Simulation summary

r²SCAN+rVV10 shifted to the HSE06 gap run on Cs3Bi2P3S12 (No. 14) finished: 589 nm refractive index for polarization 5° off the c-axis = 2.38, refractive index at 589 nm for light polarized along b = 2.45, principal refractive index at 589 nm (axis close to the bc-plane normal) = 2.50
r²SCAN+rVV10 shifted to the HSE06 gap run on Ba6BiAs2P (No. 14) finished: refractive index at 589 nm in a direction 11° from the a axis = 3.64, 589 nm refractive index for polarization 22° off the c-axis = 3.76, refractive index at 589 nm for light polarized along b = 3.78